Computed values

Pb<sub>2</sub>ZrSnO<sub>6</sub> (Amm2) by HSE03 → theoretical energy gap 3.12 eV
Rb<sub>2</sub>NaZn<sub>3</sub>P<sub>3</sub> (P-62m) by HSE06 → theoretical energy gap 1.38 eV
Mg(BH<sub>4</sub>)<sub>2</sub> (P4<sub>2</sub>nm) by r²SCAN → theoretical energy gap 5.86 eV
Hg<sub>2</sub>GaBC<sub>2</sub> (P-6m2) by LDA → theoretical energy gap 0.00 eV